{"formula": "BaSr3Ge2", "sg": "Pmc21", "xc": "DFT (r2SCAN)", "vibrational free energy (50 K) [meV/atom]": 16, "vibrational free energy (100 K) [meV/atom]": 8, "vibrational free energy (200 K) [meV/atom]": -22, "vibrational free energy (298 K) [meV/atom]": -65, "vibrational free energy (600 K) [meV/atom]": -241, "vibrational free energy (1000 K) [meV/atom]": -534}
{"formula": "AgZnCl3", "sg": "C2/c", "xc": "r2SCAN+rVV10 shifted to the HSE06 gap", "onset of direct absorption at 1 per μm [eV]": 4.45, "computed onset above band gap [eV]": 0.70, "onset of direct absorption at 10 per μm [eV]": 5.43, "direct absorption at 589 nm [per μm]": 0.00, "efficiency of an ideal solar cell 0.5 μm thick by direct absorption [%]": 0.0}
{"formula": "NH4HF2", "sg": "Pmna", "xc": "r2SCAN+rVV10", "electrons per atom (filled shells, N 2p)": 4.2, "band centre from the valence band top (filled shells, N 2p) [eV]": -4.68, "electrons per atom (filled shells, H 1s)": 0.4, "band centre from the valence band top (filled shells, H 1s) [eV]": -4.87, "electrons per atom (filled shells, F 2p)": 5.7, "band centre from the valence band top (filled shells, F 2p) [eV]": -0.88}
{"formula": "Sc(H2PO4)3", "sg": "R3c", "xc": "DFT (r2SCAN)", "bulk modulus [GPa]": 51}
{"formula": "Ni5Si", "sg": "Cm", "xc": "DFT (r2SCAN)", "magnetic moment [μB per atom]": 0.27}
{"formula": "Ca3Ni2In3", "sg": "C2/m", "xc": "DFT (r2SCAN)", "plasma frequency [eV]": 4.26, "rms Fermi velocity [×10⁵ m/s]": 6.13, "resistivity times mean free path [×10⁻¹⁶ Ω m²]": 17.3, "lowest plasma frequency [eV]": 3.35, "highest plasma frequency [eV]": 4.83, "resistivity times mean free path along best axis [×10⁻¹⁶ Ω m²]": 13.2}
{"formula": "Mn2Pt5Ga", "sg": "Pbam", "xc": "DFT (r2SCAN)", "log moment slope with log volume": 0.35, "hydrostatic bulk modulus [GPa]": 205}
{"formula": "C14H12F2MnO6", "sg": "P21/c", "xc": "hybrid DFT (HSE06)", "computed band gap [eV]": 3.71}
{"formula": "Sn(PF6)F", "sg": "P1", "xc": "r2SCAN and r2SCAN+rVV10", "remark": "signs depend on the cell's orientation", "Pockels coefficient (r63) [pm/V]": 0.70, "Pockels coefficient (r22) [pm/V]": -0.66, "Pockels coefficient (r23) [pm/V]": 0.56, "Pockels coefficient (r41) [pm/V]": 0.54, "Pockels coefficient (r42) [pm/V]": 0.44, "Pockels coefficient (r62) [pm/V]": 0.36}
{"formula": "MnFe4(110)", "sg": "Fmmm", "xc": "DFT (r2SCAN)", "surface energy [J/m²]": 2.27}
{"formula": "MoCr2C(131)", "sg": "Cmcm", "case": "no spin", "xc": "DFT (r2SCAN)", "surface energy [J/m²]": 3.13}
{"formula": "Na3Bi", "sg": "Fm-3m", "xc": "r2SCAN+rVV10", "remark": "without LO-TO splitting", "highest zone-center phonon [cm⁻¹]": 164}
{"formula": "Fm-3m Ag(100) on Cc Cu2SiSe3(010)", "xc": "r2SCAN+rVV10", "remark": "this method failed a lab check: work of separation", "work of separation [J/m²]": 1.07}
{"formula": "Fr4Br3Cl", "sg": "Pm-3m", "xc": "r2SCAN+rVV10", "field gradient Vzz (Br) [×10²¹ V/m²]": 0.018, "field gradient's asymmetry (Br)": 0.00, "quadrupole coupling size (Br) [MHz]": 0.132, "highest NQR line (Br) [MHz]": 0.066, "field gradient Vzz (Cl) [×10²¹ V/m²]": 0.00}
{"formula": "MnCoRhGe", "sg": "F-43m", "xc": "DFT (r2SCAN)", "unscreened plasma energy of free electrons [eV]": 5.04, "lowest plasmon [eV]": 18.96, "sunlight absorbed by an opaque piece [%]": 50, "daylight through a 10 nm film [%]": 23, "mean interband ε2 from 800 to 2500 nm": 8.5}
{"formula": "ordered Cd0.5Zn0.5Te", "sg": "P3m1", "xc": "HSE06 + spin-orbit coupling", "undoped conductivity over relaxation time (a, 900 K) [×10¹⁸ per Ω m s]": 0.00064, "undoped conductivity over relaxation time (c, 900 K) [×10¹⁸ per Ω m s]": 0.00051}
{"formula": "Ta3SeI7", "sg": "P6_3mc", "xc": "r2SCAN+rVV10", "energy above hull [meV/atom]": 0.0, "cohesive energy [eV/atom]": 4.07, "density [g/cm³]": 7.37, "formation energy with spin-orbit coupling [eV/atom]": -0.607}
{"formula": "Ca2Pd3Sb", "sg": "R-3m", "xc": "DFT (r2SCAN)", "nearest neighbours (Pd–Sb) [Å]": 2.73, "nearest neighbours (Ca–Pd) [Å]": 3.17}
{"formula": "Fe5O7", "sg": "Cm", "xc": "r2SCAN+U", "electron density of states mass [m_e]": 4.1, "effective density of conduction states at 300 K [per cm³]": 2.1e+20, "distance to the next conduction band of its spin [eV]": 0.18, "distance to the conduction bottom of the other spin [eV]": 0.06, "hole mass [m_e]": 7.8, "hole density of states mass [m_e]": 9.3}
{"formula": "OsOF3", "sg": "Cmcm", "xc": "hybrid DFT (HSE06)", "computed band gap [eV]": 2.31}
{"formula": "Li4SnIrO6", "sg": "C2", "case": "tin-119 Mössbauer spectra", "xc": "DFT (r2SCAN)", "isomer shift against CaSnO3 or SnO2 (Sn) [mm/s]": 0.43, "quadrupole splitting (Sn) [mm/s]": -0.32, "field gradient Vzz (Sn) [×10²¹ V/m²]": 3.81, "field gradient's asymmetry (Sn)": 0.14}
{"formula": "Fr2LiTaS4", "sg": "Fddd", "xc": "r2SCAN+rVV10", "mean Bader charge (Fr) [e]": 0.84, "mean Bader charge (Li) [e]": 0.87, "mean Bader charge (Ta) [e]": 2.04, "mean Bader charge (S) [e]": -1.15}
{"formula": "PbTiO3", "sg": "C2/c", "case": "titanium-on-lead antisite (Ti_Pb)", "xc": "r2SCAN with HSE06 band edges", "transition level above valence band (+2/+1) [eV]": 2.99, "transition level below conduction band (+2/+1) [eV]": 0.86, "transition level above valence band (+1/0) [eV]": 3.25, "transition level below conduction band (+1/0) [eV]": 0.60, "transition level above valence band (0/-1) [eV]": 3.45, "transition level below conduction band (0/-1) [eV]": 0.40}
{"formula": "LiTb4Ni", "sg": "F-43m", "xc": "DFT (r2SCAN)", "bulk modulus [GPa]": 44}